DFT results

Y2ScAlO6 in C2/m was studied in DFT (PBEsol), where its cell volume V equals 223.3 Å³ and its number of atoms in the cell equals 20.

Within revPBE, cubic copper(I) nitride is found to have a volume of the unit cell (Z = 1) of 57.44 Å³ and a volume per atom of 14.36 Å³.